DFT results

According to DFT-r2SCAN, Sc4Ag2AuIn [R-3m] has an elastic stiffness constant C11 of 149 GPa, an elastic stiffness constant C12 of 72.6 GPa, an elastic stiffness constant C13 of 52.9 GPa, an elastic stiffness constant C33 of 169 GPa, an elastic stiffness constant C44 of 30.2 GPa and an elastic stiffness constant C14 of -15.1 GPa. At the DFT-r2SCAN level, Ba2SrOsO6 [I4/m] shows a DOS(E_F) of 0.38 per eV per atom. According to r2SCAN shifted to the HSE06 gap, β-NaFeO2-type MgSiN2 has a refractive index n (λ → ∞) of 1.97, a high-frequency relative permittivity of 3.87, a refractive index n (λ = 589 nm) of 2.00, a zero-frequency electronic birefringence Δn(0) of 0.019, a birefringence at a wavelength of 589 nm of 0.021 and an Abbe number of 45. At the r2SCAN + spin-orbit coupling level, Ir4Si5 [No. 11] (remark: The undoped crystal's own electrons and holes change the coefficient by 10 μV/K or more up to 10²¹ per cm³ at 300 K, up to 10²¹ at 600 K and up to 10²¹ at 900 K, and the second set's often at heavier doping and lower temperature too. Those values, of which some even have their sign reversed, hang on the overlap, and on giving electrons and holes the same relaxation time. HSE06 gives these bands no gap) shows a Seebeck coeff. (intrinsic, 3rd most conductive direction, 300 K) of -5 μV/K, a Seebeck coeff. (intrinsic, 3rd most conductive direction, 600 K) of -12 μV/K and a Seebeck coeff. (intrinsic, 3rd most conductive direction, 900 K) of -19 μV/K. According to DFT-r2SCAN, ZrVCo [No. 74] has an ε_2^inter(3 eV) of 20 and an ε_2^inter(5 eV) of 9.7. According to DFT-r2SCAN, AgAlSe2 [No. 115] (remark: doubtful: two programs disagree under PBEsol) has a Tr(κ_L)/3 at 300 K of 1.677 W m-1 K-1, a basal-plane (⊥ c) lattice thermal conductivity at T = 300 K of 2.022 W m-1 K-1 and a Tr(κ_L)/3 at 300 K with zero isotopic mass variance of 1.686 W m-1 K-1. At the r2SCAN+rVV10 level, Rb2NaInI4 [P2/m] shows an occupation n_4p per Rb atom of 6.0, a Rb 4p-band center vs. VBM (occupied states) of -10.72 eV, an occupation n_5s per In atom of 2.0, an In 5s-band center vs. VBM (occupied states) of -2.56 eV, an occupation n_5p per In atom of 1.0 and an occupation n_5p per I atom of 5.6. At the r2SCAN+rVV10 level, K2In2Te3 [No. 12] shows a Te 5s-band center vs. VBM (occupied states) of -10.51 eV, an occupation n_5p per Te atom of 4.7 and a Te 5p-band center vs. VBM (occupied states) of -1.81 eV. At the DFT-HSE06 level, O 1s in Y3SbO7 [No. 63] shows an E_B measured from E_VBM of 526.78 eV. According to DFT-r2SCAN, Ba3Pd7Au2 [No. 166] has a mean atoms-in-molecules (AIM) charge on Ba of 1.24 e, a mean atoms-in-molecules (AIM) charge on Pd of -0.42 e and a mean atoms-in-molecules (AIM) charge on Au of -0.40 e. At the DFT-PBEsol level, Pd12SnBiAs2 [P2/m] shows a theoretical density of 11.67 g/cm^3, a mean distance to the closest neighbouring atom of 2.616 Å, a lattice parameter a of 7.669 Å, a cell length b of 4.469 Å, a c of 7.728 Å and a conventional unit cell angle β of 109.5 deg. At the DFT-PBEsol level, MgGeAl2In2S8 [No. 8] shows a density of states within about 0.4 eV of the Fermi energy of 0.097 states/eV per atom.